DFT results

| Crystal | Space group | Theory | Unit cell volume [Å³] | Number of formula units Z |
|---|---|---|---|---|
| BaLaFeMoO6 | P-42c | r²SCAN+U | 258.6 | 2 |